Calculated properties

We ran vdW-DF-cx on GaCo2Ti3 (P4/mmm, tetragonal) and found that its volume of the unit cell (Z = 1) is 81.35 Å³ and its volume per atom is 13.56 Å³. When CaTlInCl4 (Cm) is calculated with DFT (LDA) (remark: doubtful: it relaxed to a cell whose proportions differ from the given one's by over 8%), the volume of the unit cell (14 atoms) is 361.2 Å³. We ran r²SCAN+rVV10 on Ba6Te4O12Br4 (C2/m, monoclinic) and found that its volume of the unit cell is 1138 Å³, its number of formula units Z is 2 and its volume per atom is 21.88 Å³. When H4GeNI3 (R3, rhombohedral) is calculated with HSE06+D3, the volume of the unit cell (hexagonal axes, Z = 3) is 675.2 Å³. When HgK2Br3Cl (Cm, monoclinic) is calculated with DFT-PBEsol, the volume of the unit cell is 447.1 Å³ and the number of formula units Z is 2. When CaBa2Te3 (P-3m1, trigonal) is calculated with SevenNet-0+D3(BJ) (machine-learned potential), the volume of the unit cell is 228.8 Å³ and the number of atoms in the cell is 6. We ran DFT-r2SCAN on CrLa4OS6 (Cm, monoclinic) and found that its volume of the unit cell (Z = 4) is 1069 Å³. When Ni3Pd3GeSi2 (P-6, hexagonal) is calculated with WC, the volume of the unit cell is 114.4 Å³ and the number of atoms in the cell is 9. We ran DFT-PBEsol on calcium subnitride (R-3m, rhombohedral) and found that its volume of the unit cell (hexagonal axes, 9 atoms) is 208.7 Å³. We ran optB88-vdW on CdSrCs2Cl6 (Fm-3m, cubic) and found that its volume of the unit cell (Z = 4) is 1303 Å³. We ran r²SCAN+rVV10 on Sr6AsP2Cl3 (C2/m) and found that its volume of the unit cell (Z = 2) is 717.1 Å³. We ran AM05 on rock salt gadolinium monoarsenide and found that its volume of the unit cell is 196.1 Å³, its number of atoms in the cell is 8 and its volume per atom is 24.51 Å³. When Cs2SiS3 (C2/m) is calculated with PET-MAD-S 1.6 (machine-learned potential), the volume of the unit cell is 809.1 Å³ and the number of formula units Z is 4. We ran revPBE on ZnCs2S2 (Ibam, orthorhombic) and found that its volume of the unit cell (Z = 4) is 701.6 Å³. We ran DFT-PBE on Ge5S4Se (Immm, orthorhombic) and found that its volume of the unit cell is 412.0 Å³, its number of atoms in the cell is 20 and its volume per atom is 20.60 Å³. When BiSb3Se2Te4 (Pm, monoclinic) is calculated with PBE+D3(BJ), the volume of the unit cell (10 atoms) is 301.4 Å³.